Calculated properties

| Crystal | Space group | Theory | Permittivity at 633 nm (ε1) | Permittivity at 633 nm (ε2) |
|---|---|---|---|---|
| intermetallic Zr5GaSn3 | P63/mcm | r²SCAN | 6.0 | 19 |
| Y4InAlO (yttrium indium aluminum oxide) | Cmcm | r²SCAN | -3.2 | 14 |
| Th4Ge3N2 | C2/m | r²SCAN | 7.0 | 14 |
| intermetallic Sr2NiGa | R3m | r²SCAN+rVV10 | -7.3 | 8.1 |
| CaAu2Si2 (calcium gold silicide) | P4/nmm | r²SCAN | -7.0 | 12 |
| Nb3Ga2N (niobium gallium nitride) | P4132 | r²SCAN | 3.5 | 25 |
| La3RhIn3Si2 (lanthanum rhodium indium silicide) | P-62m | r²SCAN | 7.0 | 27 |
| Pt3Au7 | C2/m | r²SCAN | -8.8 | 17 |
| Sr3AgGa | Cmcm | r²SCAN+rVV10 | -6.3 | 8.5 |
| TiTaAlC (titanium tantalum aluminum carbide) | P63mc | r²SCAN | 3.0 | 15 |
| intermetallic Y2Mg3Ni2 | C2/m | r²SCAN | -7.0 | 14 |
| intermetallic YZrFe4 | F-43m | r²SCAN | -4.8 | 27 |
| intermetallic SrPd2Al3 | P6/mmm | r²SCAN | -9.2 | 11 |
| intermetallic Sc3Ag4Ga2 | C2/m | r²SCAN | -4.8 | 13 |
| La3Mg3Pd2In | P-62m | r²SCAN | -6.6 | 21 |
| intermetallic MoRh2Zn2 | Cmmm | r²SCAN | -1.2 | 39 |